BaCu2Si (space group R3m) was studied in r2SCAN, where its unit cell volume (hexagonal axes, Z = 3) equals 259.5 Å³.
Within PBE, rhombohedral Mn4Fe8GeSi3 (space group R3m) is found to have a unit cell volume (hexagonal axes) of 530.4 Å³ and a number of formula units Z of 3.
Within r²SCAN+rVV10, tetragonal YAl3S6 (space group I41/amd) is found to have a unit cell volume (Z = 8) of 1626 Å³.
Within PET-MAD-S 1.6 (machine-learned potential), orthorhombic AlB3N2P2 (space group Pmm2) is found to have a unit cell volume (Z = 1) of 93.76 Å³.
La4BiSe3 (space group Pmmm) was studied in r²SCAN+rVV10, where its unit cell volume (Z = 1) equals 241.8 Å³ and its volume per atom equals 30.23 Å³.
Within r2SCAN, rhombohedral MnCo2Ni2Al5 (space group R-3m) is found to have a unit cell volume (hexagonal axes, 30 atoms) of 362.7 Å³ and a volume per atom of 12.09 Å³.
Within rVV10, monoclinic TaCdI4 (space group C2/m) (remark: doubtful: two programs disagree under rVV10) is found to have a unit cell volume of 425.7 Å³, a number of atoms in the cell of 12 and a volume per atom of 35.47 Å³.
Within r2SCAN, MnFeNi2B3 (space group Pnma) is found to have a unit cell volume of 238.8 Å³, a number of atoms in the cell of 28 and a volume per atom of 8.530 Å³.
CsNpF6 (space group R-3) was studied in r2SCAN, where its unit cell volume (hexagonal axes) equals 461.0 Å³ and its number of atoms in the cell equals 24.
Ba4Cu3Ge20 (space group Pm-3n) was studied in r2SCAN, where its unit cell volume (Z = 2) equals 1221 Å³.
Within r²SCAN+rVV10, hexagonal Y4As2Se3 (space group P63/mmc) is found to have a unit cell volume (18 atoms) of 484.9 Å³ and a volume per atom of 26.94 Å³.
trigonal Bi2Te3 (space group P-3m1) was studied in r²SCAN+rVV10, where its unit cell volume (15 atoms) equals 536.4 Å³.